Crystal, Space group, System, Functional, Result
LaP7, P21/c, "(011) surface, ending in P (out of LaP2) over half a plane of P, 2 P, LaP (out of LaP2) and 2 P", r2SCAN meta-GGA, surface energy σ 0.7 J/m2
YMg9Pd3, C2/m, -, r2SCAN meta-GGA, electronic density of states at the Fermi level N(E_F) 0.47 per eV per atom